Compound, Space group, Method, Theoretical blueshift of the absorption onset from the bandgap [eV], Direct-transition absorption onset at α = 10 × 10⁴ cm⁻¹ [eV], Direct absorption coefficient at 589 nm [per μm], Ideal solar conversion efficiency of a 0.5 micron thick PV cell without phonon-assisted absorption [%]
Sr2PdSnO6, P21/c, r2SCAN shifted to the HSE06 gap, 0.37, 2.68, 0.20, 14.6
PdKCsS2, Imm2, r2SCAN+rVV10 shifted to the HSE06 gap, 0.72, 3.32, 0.00, 4.7
LuCu2O4, I41/a, r2SCAN shifted to the HSE06 gap, 0.05, 1.95, 16, 21.1
Ba2Ge2Se5, Pnma, r2SCAN+rVV10 shifted to the HSE06 gap, 0.07, 2.38, 2.1, 20.0
RuAlPbO6, P-31c, r2SCAN shifted to the HSE06 gap, 0.16, 2.17, 4.5, 20.7
AgK2Sb, Cmcm, r2SCAN+rVV10 shifted to the HSE06 gap, 0.46, 2.35, 0.52, 15.8
Mo2MnS4, C2/m, r2SCAN shifted to the HSE06 gap, 0.02, 1.28, 25, 32.2
CrCuGeS4, Imma, r2SCAN shifted to the HSE06 gap, 0.11, 2.03, 12, 23.4